DFT results

orthorhombic MnRu$_{3}$Ge$_{6}$ (Pcc2, #27) was studied in r2SCAN meta-GGA, where its formation energy from the elements equals -0.20 eV per atom. Within PET-OMAD-S+D3(BJ) (machine-learned potential), monoclinic NbSe$_{2}$I$_{2}$ (C2/m, #12) (remark: doubtful: it relaxed to a cell whose proportions differ from the given one's by over 8%) is found to have a formation energy from the elements of -0.77 eV per atom.